compound & space group & system & method & average distance d$_{avg}$ from Pd to the 9 nearest atoms [Å] & average distance d$_{avg}$ from Au to the 9 nearest atoms [Å] \\
\hline
monoclinic Y$_4$PdAuPb$_2$ & No. 6 & 1 + 1 superlattice & DFT (r2SCAN) & 3.080 & 3.129 \\